DFT results

Calculations on p-type transport in ullmannite-type BiIrS with r2SCAN with spin–orbit coupling (remark: The undoped crystal's own electrons and holes change the coefficient by 10 μV/K or more up to 10¹⁹ per cm³ at 900 K, and the second set's often at heavier doping and lower temperature too. Those values hang on the gap, and on giving electrons and holes the same relaxation time. r2SCAN usually makes a gap too narrow. HSE06 gives these bands a gap of 1.20 eV) yield a Seebeck coefficient at 300 K (doping 1e+18 per cm³) of 536 μV/K, a Seebeck coefficient at 300 K (doping 1e+19 per cm³) of 340 μV/K, a Seebeck coefficient at 300 K (doping 1e+20 per cm³) of 160 μV/K and a Seebeck coefficient at 300 K (doping 1e+21 per cm³) of 47 μV/K.